Calculated properties

According to r²SCAN, the rhombohedral Nb₁₅Al₃Sn₂(011̄2) surface in R3̄ has a surface formation energy of 2.00 J/m².
According to r²SCAN+rVV10, the triclinic diphosphorus tetrachloride(010) surface in P1̄ has a surface formation energy of 0.09 J/m².
At the HSE level, the orthorhombic SrGaBi(010) surface in Pnma (9.7 Å film) (remark: doubtful: it includes the strain energy of another functional's geometry) shows a surface formation energy of 0.62 J/m².
At the r²SCAN level, the (010) surface plane of triclinic K₃GeO₃(NH₂) in P1̄ (K termination above H) shows a surface formation energy of 0.37 J/m².
At the r²SCAN+rVV10 level, the (10-14) surface of Th2GeC in R-3m shows a surface formation energy of 1.06 J/m².
At the HSE level, the monoclinic Cd₂HgTe₃(010) surface in Cc (6.9 Å film) shows a surface formation energy of 0.20 J/m².
At the r²SCAN level, the (201) surface of Cs3TlCu4Ge4Se12 in P4cc (remark: perhaps lowered by a distortion) shows a surface formation energy of 0.21 J/m².
According to r²SCAN, the orthorhombic GdScS₃(121) surface in Pnma (S termination above 2 S, S and S) has a surface formation energy of 0.72 J/m².
According to r²SCAN, the orthorhombic RuSi₂(211) surface in Cmce has a surface formation energy of 1.90 J/m².
According to r²SCAN, the (112) surface plane of tetragonal Ba₂O(SO₄) in I4/mcm (remark: perhaps lowered by a distortion) has a surface formation energy of 0.65 J/m².
At the r²SCAN+rVV10 level, the orthorhombic Rb₃SbSe₄(021) surface in Pnma shows a surface formation energy of 0.30 J/m².
At the HSE level, the orthorhombic FeIr₃Zn₂(010) surface in Cmmm (19.0 Å film) (remark: doubtful: it includes the strain energy of another functional's geometry) shows a surface formation energy of 2.43 J/m².
According to r²SCAN, the orthorhombic BaSnS₃(012) surface in Pnma has a surface formation energy of 0.42 J/m².
According to TM, the tetragonal Ca₂MgRh₂(100) surface in P4/mbm (10.4 Å film) (remark: doubtful: it includes the strain energy of another functional's geometry) has a surface formation energy of 1.32 J/m².
At the r²SCAN level, the matlockite-type BaFI(100) surface (9.2 Å film) (remark: doubtful: it includes the strain energy of another functional's geometry) shows a surface formation energy of 0.37 J/m².
At the MACE-MPA-0 (machine-learned potential) level, the monoclinic Sc₃Pd₇(100) surface in C2/m (7.0 Å film) shows a surface formation energy of 1.33 J/m².
At the r²SCAN+U level, the tetragonal MnCrSnO₆(100) surface in P4₂nm (2 O termination above O) shows a surface formation energy of 1.28 J/m².
At the r²SCAN level, the orthorhombic divanadium carbide(211) surface in Pnma shows a surface formation energy of 3.27 J/m².
At the r²SCAN level, the NbO-type molybdenum mononitride(310) surface shows a surface formation energy of 2.08 J/m².
At the r²SCAN+rVV10 level, the triclinic ReB₂S₄(011̄) surface in P1̄ shows a surface formation energy of 0.50 J/m².
At the r²SCAN+rVV10 level, the (100) surface of Na6MgZr3Si2O8(PO4)4 in P1 shows a surface formation energy of 0.97 J/m².
According to r²SCAN, the orthorhombic MgWB(010) surface in Cmcm has a surface formation energy of 0.67 J/m².
According to r²SCAN, the orthorhombic Tl₂TiO₅(101) surface in Pnma has a surface formation energy of 0.79 J/m².
According to r²SCAN, the trigonal CsRb₂LuNb₂O₈(011̄1) surface in P3̄m1 has a surface formation energy of 0.45 J/m².
At the r²SCAN level, the (100) surface plane of triclinic NaMg₂Si₃O₈(OH) in P1̄ shows a surface formation energy of 0.79 J/m².